SrCu$_2$Se$_2$ in I4/mmm, tetragonal | r²SCAN | calculated least direct gap: 1.30 eV
SrCaMnS3 in Cmcm | HSE06 | calculated least direct gap: 2.94 eV
LaBiSnO$_6$ in P$\bar{3}$1c, trigonal | HSE06 | calculated least direct gap: 3.74 eV | calculated band gap with spin-orbit coupling: 3.64 eV | calculated least direct gap with spin-orbit coupling: 3.73 eV
Fr2IBr in R-3m | HSE06 | calculated least direct gap: 4.60 eV | calculated band gap with spin-orbit coupling: 4.25 eV | calculated least direct gap with spin-orbit coupling: 4.25 eV